Calculated properties

Calculations on trigonal MnTiTeO$_6$ in P-31c, trigonal with r2SCAN+U yield a rms displacement at 298 K (Mn, c) of 0.082 Å, a rms displacement at 298 K (Mn, perpendicular to c) of 0.088 Å, a rms displacement at 298 K (Ti, c) of 0.094 Å, a rms displacement at 298 K (Ti, perpendicular to c) of 0.065 Å, a rms displacement at 298 K (Te, c) of 0.069 Å and a rms displacement at 298 K (Te, perpendicular to c) of 0.059 Å. With r2SCAN+rVV10, we obtain for trigonal Cs$_2$RbAs$_2$Cl$_9$ in P-3m1, trigonal a rms displacement at 298 K (Cs, c) of 0.156 Å, a rms displacement at 298 K (Cs, perpendicular to c) of 0.162 Å, a rms displacement at 298 K (Rb, c) of 0.225 Å, a rms displacement at 298 K (Rb, perpendicular to c) of 0.208 Å, a rms displacement at 298 K (As, c) of 0.125 Å and a rms displacement at 298 K (As, perpendicular to c) of 0.131 Å. Calculations on triclinic Cs$_3$MnO$_3$ in P-1, triclinic with r2SCAN+U yield a rms displacement at 298 K (Cs, a) of 0.143 Å, a rms displacement at 298 K (Cs, b) of 0.140 Å, a rms displacement at 298 K (Cs, c) of 0.146 Å, a rms displacement at 298 K (Mn, a) of 0.102 Å, a rms displacement at 298 K (Mn, b) of 0.115 Å and a rms displacement at 298 K (Mn, c) of 0.115 Å. Calculations on monoclinic Na$_3$Cd$_2$SbO$_6$ in C2/m, monoclinic with DFT (r2SCAN) yield a rms displacement at 298 K (Sb, a) of 0.059 Å, a rms displacement at 298 K (Sb, b) of 0.059 Å, a rms displacement at 298 K (Sb, c) of 0.070 Å, a rms displacement at 298 K (O, a) of 0.080 Å, a rms displacement at 298 K (O, b) of 0.079 Å and a rms displacement at 298 K (O, c) of 0.084 Å. Calculations on monoclinic Sr$_2$YAg$_5$S$_6$ in C2/m, monoclinic with DFT (r2SCAN) yield a rms displacement at 298 K (Ag, a) of 0.158 Å, a rms displacement at 298 K (Ag, b) of 0.187 Å, a rms displacement at 298 K (Ag, c) of 0.128 Å, a rms displacement at 298 K (Sr, a) of 0.107 Å, a rms displacement at 298 K (Sr, b) of 0.101 Å and a rms displacement at 298 K (Sr, c) of 0.113 Å. Calculations on monoclinic CuTi$_2$O$_2$(PO$_4$)$_2$ in P2$_1$/c, monoclinic with DFT (r2SCAN) yield a rms displacement at 298 K (P, a) of 0.063 Å, a rms displacement at 298 K (P, b) of 0.065 Å, a rms displacement at 298 K (P, c) of 0.070 Å, a rms displacement at 298 K (O, a) of 0.089 Å, a rms displacement at 298 K (O, b) of 0.094 Å and a rms displacement at 298 K (O, c) of 0.097 Å. Calculations on orthorhombic K$_2$AuP in Cmcm, orthorhombic with r2SCAN+rVV10 yield a rms displacement at 298 K (P, a) of 0.158 Å, a rms displacement at 298 K (P, b) of 0.112 Å and a rms displacement at 298 K (P, c) of 0.133 Å. With DFT (r2SCAN), we obtain for Ga2Al2Sb2O9 in Pbam a rms displacement at 298 K (Sb, a) of 0.066 Å, a rms displacement at 298 K (Sb, b) of 0.066 Å, a rms displacement at 298 K (Sb, c) of 0.072 Å, a rms displacement at 298 K (O, a) of 0.087 Å, a rms displacement at 298 K (O, b) of 0.084 Å and a rms displacement at 298 K (O, c) of 0.094 Å. With DFT (r2SCAN), we obtain for wurtz-kesterite Cu$_2$ZnSiS$_4$ a rms displacement at 298 K (Cu, a) of 0.110 Å, a rms displacement at 298 K (Cu, b) of 0.118 Å, a rms displacement at 298 K (Cu, c) of 0.116 Å, a rms displacement at 298 K (Zn, a) of 0.100 Å, a rms displacement at 298 K (Zn, b) of 0.103 Å and a rms displacement at 298 K (Zn, c) of 0.103 Å. Calculations on hexagonal Fe$_6$Ge$_2$Si in P-62m, hexagonal with DFT (r2SCAN) yield a rms displacement at 298 K (Fe, c) of 0.075 Å, a rms displacement at 298 K (Fe, perpendicular to c) of 0.079 Å, a rms displacement at 298 K (Ge, c) of 0.083 Å, a rms displacement at 298 K (Ge, perpendicular to c) of 0.072 Å, a rms displacement at 298 K (Si, c) of 0.070 Å and a rms displacement at 298 K (Si, perpendicular to c) of 0.074 Å. With DFT (r2SCAN), we obtain for monoclinic Ga$_4$SnS$_7$ in Pc, monoclinic a rms displacement at 298 K (S, a) of 0.129 Å, a rms displacement at 298 K (S, b) of 0.112 Å and a rms displacement at 298 K (S, c) of 0.115 Å. Calculations on CoCrS3 in P21/m with DFT (r2SCAN) yield a rms displacement at 298 K (Co, a) of 0.063 Å, a rms displacement at 298 K (Co, b) of 0.062 Å, a rms displacement at 298 K (Co, c) of 0.072 Å, a rms displacement at 298 K (Cr, a) of 0.084 Å, a rms displacement at 298 K (Cr, b) of 0.074 Å and a rms displacement at 298 K (Cr, c) of 0.077 Å. With DFT (r2SCAN), we obtain for Hf2SnC MAX phase in P63/mmc a rms displacement at 298 K (Hf, c) of 0.054 Å, a rms displacement at 298 K (Hf, perpendicular to c) of 0.057 Å, a rms displacement at 298 K (Sn, c) of 0.059 Å, a rms displacement at 298 K (Sn, perpendicular to c) of 0.089 Å, a rms displacement at 298 K (C, c) of 0.069 Å and a rms displacement at 298 K (C, perpendicular to c) of 0.063 Å. With DFT (r2SCAN), we obtain for trigonal BaBiPtO$_6$ in P312, trigonal a rms displacement at 298 K (O, c) of 0.116 Å and a rms displacement at 298 K (O, perpendicular to c) of 0.112 Å. Calculations on stannite-type Cu₂CoSiS₄ with DFT (r2SCAN) yield a rms displacement at 298 K (S, c) of 0.085 Å and a rms displacement at 298 K (S, perpendicular to c) of 0.087 Å. With DFT (r2SCAN), we obtain for Y4C7 in P21/c a rms displacement at 298 K (Y, a) of 0.071 Å, a rms displacement at 298 K (Y, b) of 0.071 Å, a rms displacement at 298 K (Y, c) of 0.071 Å, a rms displacement at 298 K (C, a) of 0.082 Å, a rms displacement at 298 K (C, b) of 0.071 Å and a rms displacement at 298 K (C, c) of 0.083 Å. Calculations on monoclinic AgInGa$_4$Te$_8$ in C2, monoclinic with r2SCAN+rVV10 yield a rms displacement at 298 K (Ga, a) of 0.126 Å, a rms displacement at 298 K (Ga, b) of 0.117 Å, a rms displacement at 298 K (Ga, c) of 0.124 Å, a rms displacement at 298 K (Te, a) of 0.121 Å, a rms displacement at 298 K (Te, b) of 0.119 Å and a rms displacement at 298 K (Te, c) of 0.119 Å. Calculations on monoclinic LiSr$_2$SiO$_4$F in P2$_1$/m, monoclinic with DFT (r2SCAN) yield a rms displacement at 298 K (Si, a) of 0.074 Å, a rms displacement at 298 K (Si, b) of 0.070 Å, a rms displacement at 298 K (Si, c) of 0.060 Å, a rms displacement at 298 K (O, a) of 0.118 Å, a rms displacement at 298 K (O, b) of 0.112 Å and a rms displacement at 298 K (O, c) of 0.096 Å. With r2SCAN+U, we obtain for trigonal CoSnTeO$_6$ in P-31c, trigonal a rms displacement at 298 K (Co, c) of 0.083 Å, a rms displacement at 298 K (Co, perpendicular to c) of 0.075 Å, a rms displacement at 298 K (Sn, c) of 0.080 Å, a rms displacement at 298 K (Sn, perpendicular to c) of 0.056 Å, a rms displacement at 298 K (Te, c) of 0.063 Å and a rms displacement at 298 K (Te, perpendicular to c) of 0.053 Å. Calculations on monoclinic Zr$_2$O(AsO$_4$)$_2$ in C2/m, monoclinic with DFT (r2SCAN) yield a rms displacement at 298 K (Zr, a) of 0.068 Å, a rms displacement at 298 K (Zr, b) of 0.070 Å, a rms displacement at 298 K (Zr, c) of 0.065 Å, a rms displacement at 298 K (As, a) of 0.073 Å, a rms displacement at 298 K (As, b) of 0.068 Å and a rms displacement at 298 K (As, c) of 0.076 Å. Calculations on rhombohedral PbFe$_3$(PO$_4$)(SO$_4$)(OH)$_6$ in R3m, rhombohedral with r2SCAN+U yield a rms displacement at 298 K (P, c) of 0.064 Å, a rms displacement at 298 K (P, perpendicular to c) of 0.083 Å, a rms displacement at 298 K (S, c) of 0.066 Å, a rms displacement at 298 K (S, perpendicular to c) of 0.080 Å, a rms displacement at 298 K (O, c) of 0.093 Å and a rms displacement at 298 K (O, perpendicular to c) of 0.100 Å. With DFT (r2SCAN), we obtain for monoclinic LuNbO$_4$ in P2/c, monoclinic a rms displacement at 298 K (O, a) of 0.076 Å, a rms displacement at 298 K (O, b) of 0.077 Å and a rms displacement at 298 K (O, c) of 0.079 Å. Calculations on monoclinic Na$_2$TiOS$_2$ in P2$_1$/c, monoclinic with DFT (r2SCAN) yield a rms displacement at 298 K (O, a) of 0.138 Å, a rms displacement at 298 K (O, b) of 0.114 Å, a rms displacement at 298 K (O, c) of 0.103 Å, a rms displacement at 298 K (S, a) of 0.119 Å, a rms displacement at 298 K (S, b) of 0.125 Å and a rms displacement at 298 K (S, c) of 0.120 Å. Calculations on CaSe2O5 in Pbcn with DFT (r2SCAN) yield a rms displacement at 298 K (O, a) of 0.148 Å, a rms displacement at 298 K (O, b) of 0.124 Å and a rms displacement at 298 K (O, c) of 0.165 Å. Calculations on MgCoSiO4 in Pnma with r2SCAN+U yield a rms displacement at 298 K (Mg, a) of 0.086 Å, a rms displacement at 298 K (Mg, b) of 0.068 Å, a rms displacement at 298 K (Mg, c) of 0.068 Å, a rms displacement at 298 K (Co, a) of 0.068 Å, a rms displacement at 298 K (Co, b) of 0.070 Å and a rms displacement at 298 K (Co, c) of 0.071 Å. Calculations on Rb2PtS2 in Immm with r2SCAN+rVV10 yield a rms displacement at 298 K (S, a) of 0.088 Å, a rms displacement at 298 K (S, b) of 0.094 Å and a rms displacement at 298 K (S, c) of 0.131 Å. With r2SCAN+U+rVV10, we obtain for monoclinic MgV$_8$O$_{20}$ in Pm, monoclinic a rms displacement at 298 K (O, a) of 0.111 Å, a rms displacement at 298 K (O, b) of 0.104 Å and a rms displacement at 298 K (O, c) of 0.121 Å. Calculations on tetragonal In$_2$GaAs$_3$ in I-4m2, tetragonal with r2SCAN+rVV10 yield a rms displacement at 298 K (In, c) of 0.106 Å, a rms displacement at 298 K (In, perpendicular to c) of 0.107 Å, a rms displacement at 298 K (Ga, c) of 0.102 Å, a rms displacement at 298 K (Ga, perpendicular to c) of 0.099 Å, a rms displacement at 298 K (As, c) of 0.096 Å and a rms displacement at 298 K (As, perpendicular to c) of 0.096 Å. With DFT (r2SCAN), we obtain for La2ZnIrO6 in P21/c a rms displacement at 298 K (Ir, a) of 0.057 Å, a rms displacement at 298 K (Ir, b) of 0.058 Å, a rms displacement at 298 K (Ir, c) of 0.058 Å, a rms displacement at 298 K (O, a) of 0.086 Å, a rms displacement at 298 K (O, b) of 0.091 Å and a rms displacement at 298 K (O, c) of 0.087 Å. Calculations on monoclinic Cu$_2$HgGeSe$_3$S in Cm, monoclinic with DFT (r2SCAN) yield a rms displacement at 298 K (S, a) of 0.105 Å, a rms displacement at 298 K (S, b) of 0.105 Å and a rms displacement at 298 K (S, c) of 0.101 Å. With DFT (r2SCAN), we obtain for monoclinic SmSnF$_7$ in P2$_1$/c, monoclinic a rms displacement at 298 K (Sm, a) of 0.072 Å, a rms displacement at 298 K (Sm, b) of 0.077 Å, a rms displacement at 298 K (Sm, c) of 0.076 Å, a rms displacement at 298 K (Sn, a) of 0.077 Å, a rms displacement at 298 K (Sn, b) of 0.078 Å and a rms displacement at 298 K (Sn, c) of 0.073 Å. Calculations on 4H-AlN in P63mc with DFT (r2SCAN) yield a rms displacement at 298 K (Al, c) of 0.056 Å, a rms displacement at 298 K (Al, perpendicular to c) of 0.055 Å, a rms displacement at 298 K (N, c) of 0.058 Å and a rms displacement at 298 K (N, perpendicular to c) of 0.058 Å.